Calculated properties

r²SCAN gives MgOsF₆ (space group R3̄) a volume magnetization μ0M of 0.23 T.
r²SCAN gives Ba₂₀Al₅Ru₇O₄₄ (space group Pm) a volume magnetization μ0M of 0.025 T and a degree of spin polarisation at the Fermi energy of -30 %.